Simulation summary

DFT-r2SCAN run on Ga2V2Nb (space group P4/mbm) finished: nearest neighbours (Ga–Ga) = 2.44 Å, nearest neighbours (V–Ga) = 2.51 Å, nearest neighbours (Nb–Ga) = 2.69 Å
DFT-r2SCAN run on MnNa3As2 (space group Ibam) finished: mean Bader charge (Na) = 0.81 e, mean Bader charge (Mn) = 0.78 e, mean Bader charge (As) = -1.60 e
DFT-r2SCAN run on SrCu2Te2O6Cl2 (space group P21) finished: isochoric specific heat at 298 K = 0.418 J/(g K)
DFT-HSE06 run on AlTaO4 (space group C2/m), (010) surface, ending in AlTaO4 over AlTaO4, from the bulk band edges finished: surface electron affinity = 2.28 eV
r2SCAN+rVV10 run on La2HCl3 (space group C2/m) finished: mean Bader charge (La) = 1.58 e, mean Bader charge (H) = -0.83 e, mean Bader charge (Cl) = -0.77 e
DFT-r2SCAN run on Ir4Sc4Y3 (space group Immm) finished: permittivity at 633 nm (ε1) = 0.66, permittivity at 633 nm (ε2) = 16
HSE06+D3 run on Co2FeGa (space group Fm-3m) finished: lattice constant a = 5.661 Å; vs observed: a = 5.737 Å (L2_1)
r2SCAN-L run on Ag2Au (space group Fddd), Cd incorporated on the Ag sublattice (CdAg) (next to 8 Ag and 4 Au), 1/16 substitution finished: density of states within about 0.4 eV of the Fermi level = 0.278 states/eV per atom
r2SCAN+D3(BJ) run on Mo3S4Te2 (space group P3m1), -1% biaxial strain in the (0001) plane finished: lattice constant a = 3.246 Å, lattice constant c = 20.09 Å, density = 6.082 g/cm³, mean distance to the nearest neighbour = 2.506 Å, shortest distance from Mo to its first shell of neighbours = 2.418 Å, longest distance from Mo to its first shell of neighbours = 2.681 Å
r2SCAN with HSE06 band edges run on TaSrF7 (space group P21/m), La incorporated on the Sr sublattice (LaSr) (remark: further charges may be stable; Its formation energy is below zero at every Fermi level, so either the crystal takes up this defect in bulk, or a competing phase that would limit it isn't listed) finished: transition level above valence band (+1/0) = 6.02 eV, transition level below conduction band (+1/0) = 1.83 eV
r2SCAN+U, with HSE06's ε∞ run on WO5P (space group Pna21) finished: highest vibration at Γ, with the longitudinal shift = 1258 cm⁻¹, largest principal refractive index = 2.26
DFT-HSE06 run on UI3Br (space group Cmcm) finished: theoretical least direct gap = 2.66 eV
DFT-r2SCAN run on RhMg11La (space group C2/m) finished: colour CIELAB (L*) = 86, colour CIELAB (a*) = 1, colour CIELAB (b*) = 5, colour CIELAB (C*) = 5
DFT-r2SCAN run on ZnAg2Zr3 (space group P4/mmm) finished: magnetisation = 0.11 T, spin polarisation at Fermi level = 0.0 %
DFT-r2SCAN run on AlMg14CuO16 (space group Pmmm) finished: field gradient Vzz (Cu) = 9.57 ×10²¹ V/m², field gradient's asymmetry (Cu) = 0.28, quadrupole coupling size (Cu) = 50.9 MHz, highest NQR line (Cu) = 25.8 MHz, field gradient Vzz (Al) = -4.38 ×10²¹ V/m², field gradient's asymmetry (Al) = 0.57
DFT-r2SCAN run on SnPdLu (space group P-62m) finished: states at the Fermi level per eV per atom of its element (Lu 5d) = 0.42, states at the Fermi level per eV per atom of its element (Lu 4f) = 0.001, states at the Fermi level per eV per atom of its element (Pd 4d) = 0.14, states at the Fermi level per eV per atom of its element (Sn 5s) = 0.035, states at the Fermi level per eV per atom of its element (Sn 5p) = 0.36